First-principles data

| compound | space group | case | theory | remark | result |
|---|---|---|---|---|---|
| MgZnGaAl2 | I4mm, No. 107 | Li incorporated on the Mg sublattice (Li_Mg), 1 in 5 | DFT-PBEsol | - | DOS within ~0.4 eV of E_F 0.234 states/eV per atom |
| W3Rh5 | Amm2, No. 38 | - | DFT-PBEsol | - | Hill shear modulus 164.6 GPa; aggregate Young's modulus Y (VRH) 421.1 GPa; Voigt-Reuss-Hill Poisson ratio ν_VRH 0.280; v_L (polycrystal) 5.867 km/s; transverse acoustic velocity v_T in polycrystalline form 3.246 km/s; θ_D^el 444.9 K |
| Tl3Er3PaS8 | R-3m, No. 166 | - | r2SCAN+rVV10 | - | magnitude of the Pa spin magnetic moment with spin-orbit coupling, excluding 4f moments 0.85 μ_B; net non-4f spin moment including spin–orbit interaction 0.06 μB per formula unit |
| Rb2Pu2O7 | Imma, No. 74 | - | r2SCAN+U | - | O 2p orbital occupancy per atom 4.5; occupied O 2p band center relative to the valence band maximum -3.03 eV |
| Y2Cu2Sn3 | Cmcm, No. 63 | - | DFT-r2SCAN | - | zz component of the Cu electric-field-gradient tensor in its principal axis system -1.57 ×10²¹ V/m²; EFG asymmetry parameter η at the Cu site 0.70; abs(C_Q) for Cu 8.38 MHz; highest nuclear quadrupole resonance frequency of copper 4.52 MHz |
| Sb2Te2Se/WSe2 bilayer | - | - | r2SCAN+rVV10 with HSE06 band edges | this method failed a lab check: barrier for holes | valence band offset E_v(WSe2) − E_v(Sb2Te2Se) -0.0733 eV |
| NaPtIrO6 | P-31c, No. 163 | - | DFT-r2SCAN | - | Fermi-level density of states g(E_F) in the presence of SOC 0.45 per eV per atom; E_coh with spin-orbit coupling 4.13 eV atom⁻¹ |
| La2Pd4SbAs3 | P-4m2 | - | DFT-r2SCAN | - | plasma frequency 3.58 eV; Fermi-surface rms average of v_F 4.74 ×10⁵ m/s; product of electrical resistivity ρ and carrier mean free path λ 20.0 ×10⁻¹⁶ Ω m²; smallest intraband plasma frequency 2.92 eV; ω_p,max 3.87 eV; electrical resistivity times electron mean free path (ρ·λ) for transport along the best axis 16.9 ×10⁻¹⁶ Ω m² |
| TaMoN | P4/nmm, No. 129 | - | DFT-PBEsol | - | electrical resistivity at 300 K 11.2 micro-ohm cm |
| Nb8Al | Fmmm, No. 69 | - | DFT-r2SCAN | - | K_0 170 GPa |
| Ti3SnO8 | P2 | - | r2SCAN shifted to the HSE06 gap | - | b-axis refractive index at 589 nm 2.28; refractive index at 589 nm nearly normal to the ab plane 2.39; refractive index at 589 nm in a direction 10° from the a axis 2.42 |
| Sr2Co(PO4)2 (100) surface | P2_1/c, No. 14 | SrO-terminated, with O beneath, from the bulk band edges | r2SCAN+U | - | conduction band minimum below the vacuum level 1.80 eV |
| VFe2Co | F-43m, No. 216 | - | r2SCAN + spin-orbit coupling | - | magnetic polarization J (spin only) 1.42 T |
| Ca3Ga3SbSi2O14 | P321, No. 150 | - | DFT-r2SCAN | - | Fröhlich α (electrons) 3.76; conduction-band polaron binding energy 164 meV; effective mass of the electron polaron 1.1 mₑ; Fröhlich α (holes) 18.8; averaged LO-phonon energy E_LO 41 meV |
| Cu5Au6Zn | P2/m, No. 10 | - | DFT-r2SCAN | - | zz component of the Zn electric-field-gradient tensor in its principal axis system -0.66 ×10²¹ V/m²; EFG asymmetry parameter η at the Zn site 0.27; abs(C_Q) for Zn 1.94 MHz; highest nuclear quadrupole resonance frequency of zinc 0.573 MHz |
| BaGe4O9 (10-10) surface | P321, No. 150 | GeO2-terminated, with GeO2 beneath and, on the other side, terminated by 2 O, with BaGe2O beneath | DFT-r2SCAN | - | mean specific surface energy 1.32 J/m^2; filled surface-state position with respect to the VB maximum 1.31 eV; offset of the empty surface band minimum below the bulk CBM 0.21 eV; mean direction-averaged surface stress (tensile positive) 0.8 N/m |